Computed values

r²SCAN+DMFT at 600 K with a fixed double counting, paramagnetic, with an assumed rate for phonons predicts that Ni₆Ir₇ (R3̄m) (remark: with mostly assumed scattering) has a Seebeck coefficient S at T = 600 K from dynamical mean-field theory of -16.2 uV/K.